Formula  Symmetry  System  Functional  Highest power factor over relaxation time (300 K) [×10¹⁰ W/(m K² s)]  Highest power factor over relaxation time (600 K) [×10¹⁰ W/(m K² s)]  Highest power factor over relaxation time (900 K) [×10¹⁰ W/(m K² s)]
Cs3(B12H12)Br  R-3m  electrons  r2SCAN+SOC  4.7  16  31
Y2AgCuO4  P-6m2  n-type carriers  HSE06+SOC  3.6  8.2  16